Calculated properties

Calculations on orthorhombic La₂Al₃Sn (space group Pmm2, #25) with r2SCAN yield a shear modulus of 49 GPa and a Young's modulus of 118 GPa.

Calculations on tetragonal InGaN₂ (space group I4̄2d, #122) with r2SCAN yield a mean linear thermal expansion at 300 K of 3.9 ppm/K, a mean linear thermal expansion from 300 to 1000 K of 5.4 ppm/K, a fully quasi harmonic thermal expansion at 300 K of 4.0 ppm/K, a mean Gruneisen parameter at 300 K of 0.83, a thermal pressure at 300 K of 1.9 MPa/K and a zero point swelling of 0.64 % of volume.

Calculations on the (010) surface of monoclinic NaMn₃O₆ (space group C2/m, #12) (t_film = 8.4 Å) with SOGGA yield a surface electron affinity of 4.35 eV.

Calculations on Tm on Y's site in Ba2YTaO6 (space group I4/m) (in the growth that favours it most) with r²SCAN with HSE06 band edges (remark: further charges may be stable) yield a formation energy with Fermi level in mid gap of 0.10 eV.